DFT results

## Au2SiS4 (C2/m)
r2SCAN+rVV10 results
total magnetic moment: 0.00 μB/formula unit

## vacancy-ordered double perovskite cesium hexachlorozirconate
r2SCAN+rVV10 results
net magnetisation: 0.00 μB per formula unit

## FeNbMoO6 (P42nm, tetragonal)
r2SCAN+U results
total spin moment per formula unit: 0.00 μB

## AlNi5 (Cmmm, orthorhombic)
rVV10 results
magnetic moment: 1.44 μB per formula unit

## CuSc3O6 (Ibca, orthorhombic)
DFT (r2SCAN) results
total spin moment: 0.00 μB per formula unit

## La8Fe4Ti4SiAs3N12 (Pm, monoclinic)
DFT (r2SCAN) results
remark: the magnetic order is undecided
net magnetic moment: 0.89 μB/formula unit

## Zn2ZrTiTe6 (C2/m, monoclinic)
r2SCAN+rVV10 results
remark: the magnetic order is undecided
total magnetic moment: 0.04 μB/formula unit

## CdSc2O4 (Fd-3m, cubic)
r2SCAN+rVV10 results
total magnetic moment: 0.00 μB/formula unit

## CrPt3 (Pmmn, orthorhombic)
DFT (r2SCAN) results
remark: not the ground state
magnetic moment per formula unit: 2.48 μB

## CoB2SnO6 (R-3)
hybrid DFT (HSE06) results
magnetic moment: 3.0 μB/formula unit

## Sr3(AsO4)2 (strontium orthoarsenate) (R-3m, rhombohedral)
DFT (r2SCAN) results
net moment per formula unit: 0.00 μB

## Pt5Ni3 (I-4m2)
r2SCAN-L results
remark: another spin order may be lower
net magnetisation: 3.45 μB per formula unit

## CeYPaO6 (P3m1)
DFT (r2SCAN) results
net moment per formula unit: 0.00 μB

## Cs2Fe2O(AsO4)2 (P-3m1)
r2SCAN+U results
total spin moment: 0.00 μB per formula unit

## BaCeSe4 (C2/m, monoclinic)
r2SCAN+rVV10 results
magnetic moment: 0.00 μB/formula unit

## La9In3O2 (P-3m1, trigonal)
DFT (r2SCAN) results
net magnetisation: 0.00 μB per formula unit